DFT results

SrB6 (Pm-3m) was studied in r²SCAN, where its interband absorption edge equals 2.28 eV, its solar energy absorption of an opaque layer equals 72 %, its light transmittance τ_v of a 10 nm layer equals 66 % and its average interband dielectric loss factor ε″ over the 800–2500 nm band equals 0.01.

Ag1 Bi1 In4 Se8 (R3m) was studied in r2SCAN+rVV10, where its interband absorption edge equals 0.36 eV, its solar energy absorption of an opaque layer equals 69 %, its light transmittance τ_v of a 10 nm layer equals 53 %, its bandwidth of hyperbolic dispersion equals 0.00 eV and its average interband dielectric loss factor ε″ over the 800–2500 nm band equals 1.4.